scheelite-type CaSeO₄ by PBEsol -> volume of the conventional unit cell (Z = 4) 296.0 Å³
CaAl₂S₄ (space group I422) by PET-OMAD-S (machine-learned potential) -> unit cell volume 296.2 Å³, number of atoms in the cell 14
CaBi₂O₄Br (space group P4/mmm) by r2SCAN -> volume of the unit cell (Z = 1) 140.9 Å³
CdSn₄Se₅ (space group I4/mmm) by HSE12s -> unit cell volume 534.7 Å³, number of atoms in the cell 20
hcp Si by rev-vdW-DF2 -> unit cell volume (2 atoms) 29.42 Å³, volume per atom 14.71 Å³
NbIr (space group P4/mmm) by HSE06+D3 -> unit cell volume 30.10 Å³, number of atoms in the cell 2
W₂IrNi (space group Pmmm) by HSE06 -> conventional cell volume 55.84 Å³, number of formula units Z 1
WRe₂CN (space group R3m) by r2SCAN -> unit cell volume (hexagonal axes) 164.7 Å³, number of formula units Z 3, volume per atom 10.98 Å³
PtAuCuIn (space group F222) by PET-MAD-S 1.6 (machine-learned potential) -> unit-cell volume (16 atoms) 257.4 Å³
Hf₂Zr₂Pt₃Au (space group I4mm) by r2SCAN -> unit cell volume (16 atoms) 304.4 Å³
Co₄Al₃Ge (space group Im3̄m) by r2SCAN -> cell volume 183.0 Å³, number of formula units Z 2
HoPdIn (space group P6̄2m) by r2SCAN -> unit cell volume 192.2 Å³, number of formula units Z 3, volume per atom 21.36 Å³
NaLi₃H₁₂Si₈O₂₄ (space group P1) by MACE-MPA-0 (machine-learned potential) -> conventional cell volume 517.2 Å³, number of formula units Z 1
Hg₂Cd₃S₄Te (space group R3m) by r2SCAN -> cell volume V (hexagonal axes) 823.7 Å³, number of formula units Z 3
LaNb₂Al₄ (space group I4/mmm) by r2SCAN -> volume of the conventional unit cell 271.7 Å³, number of formula units Z 2
TiNb₅Ge₃ (space group R3) by HSE06 -> volume of the unit cell (hexagonal axes, 27 atoms) 484.8 Å³, volume per atom 17.96 Å³
RhNiCu₃Al₅ (space group P4mm) by HSEsol -> volume of the conventional unit cell (10 atoms) 126.1 Å³
Ba₂AlTaO₆ (space group Fm3̄m) by Hartree-Fock -> unit cell volume (40 atoms) 513.6 Å³, volume per atom 12.84 Å³
Al₄NAs₂Sb (space group I4̄) by HSEsol+SOC -> unit cell volume 316.7 Å³, number of formula units Z 2, volume per atom 19.79 Å³
TiMoSe₄ (space group Pmma) by PBE+D3(BJ) -> cell volume 242.4 Å³, number of atoms in the cell 12
ZrSnSSe₃ (space group Cm) by PBE+D3(BJ) -> volume of the conventional unit cell (Z = 4) 588.1 Å³, volume per atom 24.50 Å³
In₂AlN₃ (space group I4̄m2) by PET-OMat-S (machine-learned potential) -> unit-cell volume (12 atoms) 168.6 Å³
In₅GaP₄Sb₂ (space group C222) by LDA -> unit-cell volume (Z = 2) 639.2 Å³
W₂MoZrS₈ (space group P6̄m2) by rev-vdW-DF2 -> cell volume (Z = 1) 227.1 Å³, volume per atom 18.93 Å³
MoWCu₂Rh₂ (space group Imm2) by r2SCAN+SOC -> unit-cell volume 164.5 Å³, number of atoms in the cell 12
CsLiTe (space group P4/nmm) by r2SCANh -> unit cell volume (6 atoms) 212.6 Å³, volume per atom 35.44 Å³
Cr₂AlC MAX phase by PBE -> volume of the conventional unit cell 89.28 Å³, number of atoms in the cell 8
Er₂Co₁₇B₃ (space group R3̄m) by PBE -> unit cell volume (hexagonal axes) 778.1 Å³, number of atoms in the cell 66
D022 VPt3 (space group I4/mmm) by r2SCAN+D3(BJ) -> unit cell volume (8 atoms) 116.1 Å³
CuMg₄Ni₂O₈ (space group P1̄) by r2SCAN+U -> unit-cell volume (Z = 1) 145.2 Å³, volume per atom 9.680 Å³
AgGaTe₂ (space group P4̄m2) by PBEsol -> unit cell volume 119.6 Å³, number of formula units Z 1
TiIrSi (space group P-62m) by r2SCAN+rVV10 -> volume of the unit cell 129.0 Å³, number of formula units Z 3